Mg15Te4Se11 (space group #4) was studied in r²SCAN, where its net magnetisation per formula unit equals 0.00 Bohr magnetons.